crystal, space group, system, theory, remark, result
Zr₄Ni₂In₅ intermetallic, "P2/m, monoclinic", -, DFT-r2SCAN, another defect is cheaper, lowest antisite pair formation energy 1.97 eV
manganese iron fluoride (MnFeF₅), "C2/c, monoclinic", -, r2SCAN+U and HSE06, -, static dielectric constant 12
Fr3V2Br9, P63/mmc, -, r2SCAN+U+rVV10, -, magnetic moment at the V site 1.82 Bohr magnetons
Ti2Nb5Mo, I4/mmm, -, DFT-r2SCAN, -, formation energy per atom 0.0 eV/atom
vanadium molybdenum silicide (V₃Mo₃Si₂), "R32, rhombohedral", -, DFT (LDA), -, mean atomic volume 13 Å3/atom
Pb₂SeTe, "Pmm2, orthorhombic", +2.4% [010] uniaxial strain, optB88-vdW, -, lowest ω_opt(Γ) (< 0 if imaginary) -50.25 cm-1
RuNiCuAl₂ intermetallic, "I4mm, tetragonal", -1.2% [110] uniaxial strain, DFT-r2SCAN, -, mean atomic volume 12 Å3/atom
hexagonal elpasolite Cs₂NaCrF₆, -, -, r2SCAN+SOC, -, MAE per unit volume -0.0068 MJ/m³; magnetic anisotropy ΔE -0.0072 meV per magnetic atom; total spin magnetisation (μ₀M_spin) 0.21 T
Na3MnCr3S8, R-3m, -, DFT-r2SCAN, -, μ_0M 0.50 T
WTiZrSnS₈, "P1̄, triclinic", -, SG4, -, N(E) within ~0.4 eV of E_F 0.354 states/eV per atom
Co₃Rh₂Ga₈ intermetallic, "Cmmm, orthorhombic", -, DFT-r2SCAN, -, mean Bader charge on cobalt atoms -0.45 e; mean Bader charge on rhodium atoms -0.92 e; mean Bader charge on gallium atoms 0.40 e
Co₃CuAl₂ intermetallic, "P4mm, tetragonal", -3% equibiaxial strain in (001), MACE-MPA-0 (machine-learned potential), -, mean atomic volume 12 Å3/atom
C₄H₉NO₂Se, "P1̄, triclinic", -, r2SCAN+D3(BJ), -, formation energy per atom -0.4 eV/atom
Pt₂CuZn₃ intermetallic, "P3̄m1, trigonal", -, DFT-r2SCAN, -, avg. Bader vol. (Pt) 19.1 Å^3; avg. Bader vol. (Cu) 12.0 Å^3; avg. Bader vol. (Zn) 10.6 Å^3
zinc scandium hafnium nitride (ZnSc₈Hf₆N₁₅), "C2/m, monoclinic", -, DFT-PBEsol, -, formation energy per atom -1.9 eV/atom
lanthanum cerium iodide (LaCeI₅), "P2₁/m, monoclinic", -, r2SCAN+rVV10, -, theoretical E_g (direct) 0.30 eV; theoretical E_g^SOC 0.26 eV
palladium telluride (Pd₁₃Te₂), "P1̄, triclinic", -, "PBEsol+DMFT at 600 K with a fixed double counting, paramagnetic", -, paramagnetic DMFT band gap 0.0 eV; DMFT mass renormalization 1.10; coefficient of the T-linear electronic heat capacity per formula unit in DMFT 21.2 mJ/(mol K²); largest instantaneous local magnetic moment along one axis from DMFT 0.69 Bohr magnetons; largest PM-state long-lived site magnetic moment along one axis calculated with DMFT 0.00 Bohr magnetons
Sr2ZnBiSb, Cmc21, -, r2SCAN+rVV10, -, incompressibility 35 GPa
potassium vanadium fluoride (K₂VF₆), "C2/m, monoclinic", -, DFT-HSE06, -, theoretical energy gap 3.2 eV
Sb₂S₃(100) covered by MoO₃(100), -, -, r2SCAN+rVV10, -, interfacial work of separation 0.221 J m⁻²; minimum atom–atom distance between film and substrate 3.03 Å; dipole-induced potential shift at the interface 1.13 eV
dysprosium holmium nitride (Dy₅Ho₃N₈), "R3̄m, rhombohedral", -, DFT-r2SCAN, -, distance between the nearest holmium and nitrogen atoms 2.43 Å; distance between the nearest dysprosium and nitrogen atoms 2.44 Å
RbAgO2, C2/c, "(100) surface, 9.8 Å film", HISS, -, theoretical energy gap 2.8 eV
sodium thallium selenide (NaTl₃Se₂), "C2/m, monoclinic", -, r2SCAN+rVV10, -, principal EFG component V_zz at the Na site -0.33 ×10²¹ V/m²; asymmetry parameter of the electric field gradient at Na 1; absolute value of the nuclear quadrupole coupling constant of sodium 0.840 MHz; highest Na NQR frequency 0.485 MHz
yttrium nickel germanide (YNi₂Ge), "R3̄m, rhombohedral", -, DFT-r2SCAN, -, color coordinate L* 79; a* 3; CIELAB b* 10; C* 10